compound; space group; theory; result
Li2AgSn2; I41/amd; DFT-r2SCAN; "volume of the conventional unit cell 420.6 Å³; number of atoms in the cell 20; volume per atom 21.03 Å³"
LiNbSi2; I4/mmm; DFT-r2SCAN; unit cell volume (Z = 2) 109.4 Å³